Calculated properties

formula & space group & case & functional & remark & result \\
\hline
SrGaAlS₄ & P4/nbm, #125 & p-type carriers & HSE06 + SOC & - & Seebeck coefficient S at T = 600 K and doping concentration 1e+18 cm⁻³ 713 μV/K; Seebeck coefficient S at T = 600 K and doping concentration 1e+19 cm⁻³ 515 μV/K; Seebeck coefficient S at T = 600 K and doping concentration 1e+20 cm⁻³ 317 μV/K; Seebeck coefficient S at T = 600 K and doping concentration 1e+21 cm⁻³ 126 μV/K \\
Ba₂SnSbP & P2₁/m, #11 & p-type carriers & r2SCAN + SOC & The undoped crystal's own electrons and holes change the coefficient by 10 μV/K or more up to 10¹⁹ per cm³ at 300 K, up to 10²⁰ at 600 K and up to 10²⁰ at 900 K, and the second set's often at heavier doping and lower temperature too. Those values, of which some even have their sign reversed, hang on the gap, and on giving electrons and holes the same relaxation time. r2SCAN usually makes a gap too narrow. HSE06 gives these bands a gap of 0.23 eV & Seebeck coefficient S at T = 600 K and doping concentration 1e+18 cm⁻³ -81 μV/K; Seebeck coefficient S at T = 600 K and doping concentration 1e+19 cm⁻³ -35 μV/K; Seebeck coefficient S at T = 600 K and doping concentration 1e+20 cm⁻³ 165 μV/K; Seebeck coefficient S at T = 600 K and doping concentration 1e+21 cm⁻³ 33 μV/K \\
gamma-SeO2 & Pmc21 & electrons & HSE06 + SOC & - & Seebeck coefficient S at T = 600 K and doping concentration 1e+18 cm⁻³ -647 μV/K; Seebeck coefficient S at T = 600 K and doping concentration 1e+19 cm⁻³ -449 μV/K; Seebeck coefficient S at T = 600 K and doping concentration 1e+20 cm⁻³ -253 μV/K; Seebeck coefficient S at T = 600 K and doping concentration 1e+21 cm⁻³ -86 μV/K \\
beta-Li2TiO3 & C2/c & holes & HSE06 + SOC & - & Seebeck coefficient S at T = 600 K and doping concentration 1e+18 cm⁻³ 790 μV/K; Seebeck coefficient S at T = 600 K and doping concentration 1e+19 cm⁻³ 592 μV/K; Seebeck coefficient S at T = 600 K and doping concentration 1e+20 cm⁻³ 394 μV/K; Seebeck coefficient S at T = 600 K and doping concentration 1e+21 cm⁻³ 204 μV/K \\
ordered InAs₀.₇₅P₀.₂₅ & P4̄3m, #215 & p-type carriers & HSE06 + SOC & - & Seebeck coefficient S at T = 600 K and doping concentration 1e+18 cm⁻³ 549 μV/K; Seebeck coefficient S at T = 600 K and doping concentration 1e+19 cm⁻³ 360 μV/K; Seebeck coefficient S at T = 600 K and doping concentration 1e+20 cm⁻³ 184 μV/K; Seebeck coefficient S at T = 600 K and doping concentration 1e+21 cm⁻³ 75 μV/K \\
Ag2SnSe2S & Cmc21 & holes & r2SCAN + SOC & The undoped crystal's own electrons and holes change the coefficient by 10 μV/K or more up to 10¹⁸ per cm³ at 300 K, up to 10¹⁹ at 600 K and up to 10²⁰ at 900 K, and the second set's often at heavier doping and lower temperature too. Those values, of which some even have their sign reversed, hang on the gap, and on giving electrons and holes the same relaxation time. r2SCAN usually makes a gap too narrow. HSE06 gives these bands a gap of 0.80 eV & Seebeck coefficient S at T = 600 K and doping concentration 1e+18 cm⁻³ -156 μV/K; Seebeck coefficient S at T = 600 K and doping concentration 1e+19 cm⁻³ 229 μV/K; Seebeck coefficient S at T = 600 K and doping concentration 1e+20 cm⁻³ 292 μV/K; Seebeck coefficient S at T = 600 K and doping concentration 1e+21 cm⁻³ 126 μV/K \\
CuSnIrS₄ & Imma, #74 & p-type carriers & r2SCAN + SOC & The undoped crystal's own electrons and holes change the coefficient by 10 μV/K or more up to 10¹⁹ per cm³ at 900 K, and the second set's often at heavier doping and lower temperature too. Those values hang on the gap, and on giving electrons and holes the same relaxation time. r2SCAN usually makes a gap too narrow. HSE06 gives these bands a gap of 1.54 eV & Seebeck coefficient S at T = 600 K and doping concentration 1e+18 cm⁻³ 674 μV/K; Seebeck coefficient S at T = 600 K and doping concentration 1e+19 cm⁻³ 477 μV/K; Seebeck coefficient S at T = 600 K and doping concentration 1e+20 cm⁻³ 281 μV/K; Seebeck coefficient S at T = 600 K and doping concentration 1e+21 cm⁻³ 106 μV/K \\
YNb₃S₆ & P6₃/mcm, #193 & p-type carriers & r2SCAN + SOC & The undoped crystal's own electrons and holes change the coefficient by 10 μV/K or more up to 10¹⁸ per cm³ at 600 K and up to 10¹⁹ at 900 K, and the second set's often at heavier doping and lower temperature too. Those values hang on the gap, and on giving electrons and holes the same relaxation time. r2SCAN usually makes a gap too narrow. HSE06 gives these bands a gap of 0.85 eV & Seebeck coefficient S at T = 600 K and doping concentration 1e+18 cm⁻³ 395 μV/K; Seebeck coefficient S at T = 600 K and doping concentration 1e+19 cm⁻³ 312 μV/K; Seebeck coefficient S at T = 600 K and doping concentration 1e+20 cm⁻³ 149 μV/K; Seebeck coefficient S at T = 600 K and doping concentration 1e+21 cm⁻³ 73 μV/K \\
Pd(NO₃)₂ & P2₁/c, #14 & p-type carriers & r2SCAN + SOC & - & Seebeck coefficient S at T = 600 K and doping concentration 1e+18 cm⁻³ 791 μV/K; Seebeck coefficient S at T = 600 K and doping concentration 1e+19 cm⁻³ 592 μV/K; Seebeck coefficient S at T = 600 K and doping concentration 1e+20 cm⁻³ 394 μV/K; Seebeck coefficient S at T = 600 K and doping concentration 1e+21 cm⁻³ 193 μV/K \\
Ca₃Ga₂O₆ & I4/mmm, #139 & electron carriers & r2SCAN + SOC & - & Seebeck coefficient S at T = 600 K and doping concentration 1e+18 cm⁻³ -494 μV/K; Seebeck coefficient S at T = 600 K and doping concentration 1e+19 cm⁻³ -299 μV/K; Seebeck coefficient S at T = 600 K and doping concentration 1e+20 cm⁻³ -130 μV/K \\
CaMoO4 & I41/amd & electrons & HSE06 + SOC & - & Seebeck coefficient S at T = 600 K and doping concentration 1e+18 cm⁻³ -606 μV/K; Seebeck coefficient S at T = 600 K and doping concentration 1e+19 cm⁻³ -408 μV/K; Seebeck coefficient S at T = 600 K and doping concentration 1e+20 cm⁻³ -217 μV/K; Seebeck coefficient S at T = 600 K and doping concentration 1e+21 cm⁻³ -71 μV/K \\
BaMg(CO₃)₂ & R3̄m, #166 & electron carriers & HSE06 + SOC & - & Seebeck coefficient S at T = 600 K and doping concentration 1e+18 cm⁻³ -606 μV/K; Seebeck coefficient S at T = 600 K and doping concentration 1e+19 cm⁻³ -410 μV/K; Seebeck coefficient S at T = 600 K and doping concentration 1e+20 cm⁻³ -224 μV/K; Seebeck coefficient S at T = 600 K and doping concentration 1e+21 cm⁻³ -82 μV/K \\
Ba₂PdF₆ & Cmce, #64 & p-type carriers & HSE06 + SOC & The holes are so heavy that they may hop rather than move in bands, which the calculation assumes & Seebeck coefficient S at T = 600 K and doping concentration 1e+18 cm⁻³ 806 μV/K; Seebeck coefficient S at T = 600 K and doping concentration 1e+19 cm⁻³ 608 μV/K; Seebeck coefficient S at T = 600 K and doping concentration 1e+20 cm⁻³ 409 μV/K; Seebeck coefficient S at T = 600 K and doping concentration 1e+21 cm⁻³ 204 μV/K \\
BaB12H12 & P31c & holes & r2SCAN + SOC & The holes are so heavy that they may hop rather than move in bands, which the calculation assumes & Seebeck coefficient S at T = 600 K and doping concentration 1e+18 cm⁻³ 852 μV/K; Seebeck coefficient S at T = 600 K and doping concentration 1e+19 cm⁻³ 654 μV/K; Seebeck coefficient S at T = 600 K and doping concentration 1e+20 cm⁻³ 456 μV/K; Seebeck coefficient S at T = 600 K and doping concentration 1e+21 cm⁻³ 257 μV/K \\
Sr₃CrN₃ & P6₃/m, #176 & electron carriers & HSE06 + SOC & - & Seebeck coefficient S at T = 600 K and doping concentration 1e+18 cm⁻³ -10 μV/K; Seebeck coefficient S at T = 600 K and doping concentration 1e+19 cm⁻³ -11 μV/K; Seebeck coefficient S at T = 600 K and doping concentration 1e+20 cm⁻³ -11 μV/K; Seebeck coefficient S at T = 600 K and doping concentration 1e+21 cm⁻³ 6 μV/K \\
GeNb₃S₆ & P6₃/mcm, #193 & electron carriers & r2SCAN + SOC & The undoped crystal's own electrons and holes change the coefficient by 10 μV/K or more up to 10²¹ per cm³ at 300 K, up to 10²¹ at 600 K and up to 10²¹ at 900 K, and the second set's often at heavier doping and lower temperature too. Those values, of which some even have their sign reversed, hang on the overlap, and on giving electrons and holes the same relaxation time. r2SCAN can close a real gap. HSE06 gives these bands no gap & Seebeck coefficient S at T = 600 K and doping concentration 1e+18 cm⁻³ 26 μV/K; Seebeck coefficient S at T = 600 K and doping concentration 1e+19 cm⁻³ 26 μV/K; Seebeck coefficient S at T = 600 K and doping concentration 1e+20 cm⁻³ 27 μV/K; Seebeck coefficient S at T = 600 K and doping concentration 1e+21 cm⁻³ 32 μV/K \\
Zn2Si2As3P & C2 & holes & r2SCAN + SOC & - & Seebeck coefficient S at T = 600 K and doping concentration 1e+18 cm⁻³ 565 μV/K; Seebeck coefficient S at T = 600 K and doping concentration 1e+19 cm⁻³ 373 μV/K; Seebeck coefficient S at T = 600 K and doping concentration 1e+20 cm⁻³ 207 μV/K; Seebeck coefficient S at T = 600 K and doping concentration 1e+21 cm⁻³ 90 μV/K \\
CaAs₂O₆ & P3̄1m, #162 & electron carriers & r2SCAN + SOC & - & Seebeck coefficient S at T = 600 K and doping concentration 1e+18 cm⁻³ -492 μV/K; Seebeck coefficient S at T = 600 K and doping concentration 1e+19 cm⁻³ -297 μV/K; Seebeck coefficient S at T = 600 K and doping concentration 1e+20 cm⁻³ -124 μV/K \\
BaMg₂Pb₂ & P4/nmm, #129 & electron carriers & HSE06 + SOC & - & Seebeck coefficient S at T = 600 K and doping concentration 1e+18 cm⁻³ -38 μV/K; Seebeck coefficient S at T = 600 K and doping concentration 1e+19 cm⁻³ -37 μV/K; Seebeck coefficient S at T = 600 K and doping concentration 1e+20 cm⁻³ -33 μV/K; Seebeck coefficient S at T = 600 K and doping concentration 1e+21 cm⁻³ -9 μV/K \\
Pb(OH)Br & Pnma & electrons & r2SCAN + SOC & - & Seebeck coefficient S at T = 600 K and doping concentration 1e+18 cm⁻³ -682 μV/K; Seebeck coefficient S at T = 600 K and doping concentration 1e+19 cm⁻³ -484 μV/K; Seebeck coefficient S at T = 600 K and doping concentration 1e+20 cm⁻³ -289 μV/K; Seebeck coefficient S at T = 600 K and doping concentration 1e+21 cm⁻³ -116 μV/K \\
CdSnSbAs & I212121 & electrons & HSE06 + SOC & - & Seebeck coefficient S at T = 600 K and doping concentration 1e+18 cm⁻³ -80 μV/K; Seebeck coefficient S at T = 600 K and doping concentration 1e+19 cm⁻³ -79 μV/K \\
tetragonal BaC2 & I4/mmm & electrons & r2SCAN + SOC & - & Seebeck coefficient S at T = 600 K and doping concentration 1e+18 cm⁻³ -574 μV/K; Seebeck coefficient S at T = 600 K and doping concentration 1e+19 cm⁻³ -376 μV/K; Seebeck coefficient S at T = 600 K and doping concentration 1e+20 cm⁻³ -188 μV/K; Seebeck coefficient S at T = 600 K and doping concentration 1e+21 cm⁻³ -56 μV/K \\
cubic Rb₂TiF₆ & - & p-type carriers & HSE06 + SOC & The holes are so heavy that they may hop rather than move in bands, which the calculation assumes & Seebeck coefficient S at T = 600 K and doping concentration 1e+18 cm⁻³ 893 μV/K; Seebeck coefficient S at T = 600 K and doping concentration 1e+19 cm⁻³ 695 μV/K; Seebeck coefficient S at T = 600 K and doping concentration 1e+20 cm⁻³ 496 μV/K; Seebeck coefficient S at T = 600 K and doping concentration 1e+21 cm⁻³ 297 μV/K \\
Ba₃YRhO₆ & R3̄c, #167 & electron carriers & r2SCAN + SOC & - & Seebeck coefficient S at T = 600 K and doping concentration 1e+18 cm⁻³ -786 μV/K; Seebeck coefficient S at T = 600 K and doping concentration 1e+19 cm⁻³ -588 μV/K; Seebeck coefficient S at T = 600 K and doping concentration 1e+20 cm⁻³ -389 μV/K; Seebeck coefficient S at T = 600 K and doping concentration 1e+21 cm⁻³ -193 μV/K \\
Ag2GeO3 & Cmc21 & electrons & HSE06 + SOC & - & Seebeck coefficient S at T = 600 K and doping concentration 1e+18 cm⁻³ -455 μV/K; Seebeck coefficient S at T = 600 K and doping concentration 1e+19 cm⁻³ -261 μV/K; Seebeck coefficient S at T = 600 K and doping concentration 1e+20 cm⁻³ -98 μV/K \\
BaRh₂Ge₂ & I4/mmm, #139 & p-type carriers & r2SCAN + SOC & The undoped crystal's own electrons and holes change the coefficient by 10 μV/K or more up to 10²¹ per cm³ at 300 K, up to 10²¹ at 600 K and up to 10²¹ at 900 K, and the second set's often at heavier doping and lower temperature too. Those values, of which some even have their sign reversed, hang on the overlap, and on giving electrons and holes the same relaxation time. HSE06 gives these bands no gap & Seebeck coefficient S at T = 600 K and doping concentration 1e+18 cm⁻³ -3 μV/K; Seebeck coefficient S at T = 600 K and doping concentration 1e+19 cm⁻³ -3 μV/K; Seebeck coefficient S at T = 600 K and doping concentration 1e+20 cm⁻³ -2 μV/K; Seebeck coefficient S at T = 600 K and doping concentration 1e+21 cm⁻³ 2 μV/K \\
Ba₂CaPd₃O₆ & Fmmm, #69 & electron carriers & r2SCAN + SOC & - & Seebeck coefficient S at T = 600 K and doping concentration 1e+18 cm⁻³ -786 μV/K; Seebeck coefficient S at T = 600 K and doping concentration 1e+19 cm⁻³ -587 μV/K; Seebeck coefficient S at T = 600 K and doping concentration 1e+20 cm⁻³ -388 μV/K; Seebeck coefficient S at T = 600 K and doping concentration 1e+21 cm⁻³ -187 μV/K \\
Cs₃ZnH₅ & I4/mcm, #140 & electron carriers & HSE06 + SOC & - & Seebeck coefficient S at T = 600 K and doping concentration 1e+18 cm⁻³ -655 μV/K; Seebeck coefficient S at T = 600 K and doping concentration 1e+19 cm⁻³ -457 μV/K; Seebeck coefficient S at T = 600 K and doping concentration 1e+20 cm⁻³ -262 μV/K; Seebeck coefficient S at T = 600 K and doping concentration 1e+21 cm⁻³ -98 μV/K \\
ScSeS & P-1 & holes & r2SCAN + SOC & - & Seebeck coefficient S at T = 600 K and doping concentration 1e+18 cm⁻³ 626 μV/K; Seebeck coefficient S at T = 600 K and doping concentration 1e+19 cm⁻³ 428 μV/K; Seebeck coefficient S at T = 600 K and doping concentration 1e+20 cm⁻³ 236 μV/K; Seebeck coefficient S at T = 600 K and doping concentration 1e+21 cm⁻³ 84 μV/K \\
tetragonal Na₃PS₄ & - & p-type carriers & HSE06 + SOC & - & Seebeck coefficient S at T = 600 K and doping concentration 1e+18 cm⁻³ 702 μV/K; Seebeck coefficient S at T = 600 K and doping concentration 1e+19 cm⁻³ 504 μV/K; Seebeck coefficient S at T = 600 K and doping concentration 1e+20 cm⁻³ 310 μV/K; Seebeck coefficient S at T = 600 K and doping concentration 1e+21 cm⁻³ 137 μV/K \\
La₄O₄Se₂S & Amm2, #38 & electron carriers & HSE06 + SOC & - & Seebeck coefficient S at T = 600 K and doping concentration 1e+18 cm⁻³ -584 μV/K; Seebeck coefficient S at T = 600 K and doping concentration 1e+19 cm⁻³ -388 μV/K; Seebeck coefficient S at T = 600 K and doping concentration 1e+20 cm⁻³ -207 μV/K; Seebeck coefficient S at T = 600 K and doping concentration 1e+21 cm⁻³ -71 μV/K \\
ordered YAgTe₀.₅Se₁.₅ & Cm, #8 & p-type carriers & r2SCAN + SOC & - & Seebeck coefficient S at T = 600 K and doping concentration 1e+18 cm⁻³ 490 μV/K; Seebeck coefficient S at T = 600 K and doping concentration 1e+19 cm⁻³ 295 μV/K; Seebeck coefficient S at T = 600 K and doping concentration 1e+20 cm⁻³ 129 μV/K; Seebeck coefficient S at T = 600 K and doping concentration 1e+21 cm⁻³ 77 μV/K \\